Calculated properties

With PBEsol+DMFT, we obtain for Ir5Fe3 in No. 10 a largest lasting moment of a d shell in the paramagnet of 1.398 μB, a largest instantaneous moment of a d shell of 2.217 μB and a mass enhancement of the quasiparticles of 1.978.

Calculations on Co2NiRh in Pmma with r²SCAN yield a plasma frequency of 5.83 eV, a rms Fermi velocity of 3.99 ×10⁵ m/s, a resistivity times mean free path of 7.30 ×10⁻¹⁶ Ω m², a lowest plasma frequency of 5.69 eV, a highest plasma frequency of 6.03 eV and a resistivity times mean free path along best axis of 6.57 ×10⁻¹⁶ Ω m².

With HSE06, we obtain for ScTi in P-3m1 (4 + 4 superlattice) (remark: doubtful: it includes the strain energy of another functional's geometry) a formation energy of 0.07 eV per atom.

With LDA, we obtain for Cu5Ag4Co in No. 156 (remark: doubtful: it includes the strain energy of another functional's geometry) a formation energy of 0.24 eV per atom.

Calculations on RhCdBi2O6 in No. 146 with r²SCAN yield a states at Fermi level with spin-orbit coupling of 0.22 per eV per atom.

Calculations on AuBi2F12 in No. 2 with HSE06 yield an electronic permittivity of 2.80, a refractive index of 1.67, a birefringence of 0.090, a reflectance below the gap of 0.064 and an electronic polarisability of 19.4 Å³ per formula unit.

Calculations on InPdCa4 (001) in No. 15 (5.6 Å film) with rev-vdW-DF2 (remark: doubtful: it includes the strain energy of another functional's geometry) yield a surface energy of 0.65 J/m².

With r²SCAN, we obtain for Pt4MgLa2Si3 in No. 115 an absorption of a small sphere in water (400 to 700 nm) of 21 μm²/μm³ and an absorption of a small sphere in water (700 to 1350 nm) of 7.4 μm²/μm³.